DFT results

compound & case & theory & formation energy E_f of the defect with charge +1 for a Fermi level at the top of the valence band [eV] & formation energy E_f of the defect with charge 0 for a Fermi level at the top of the valence band [eV] & formation energy E_f of the defect with charge -1 for a Fermi level at the top of the valence band [eV] \\
\hline
calcium ferrite-type magnesium aluminum oxide & N substituting for O (N_O), site 4c at 0.3 0.25 0.83, in the growth that favours it most & r²SCAN with HSE06 band edges & 1.47 & 2.56 & 4.70 \\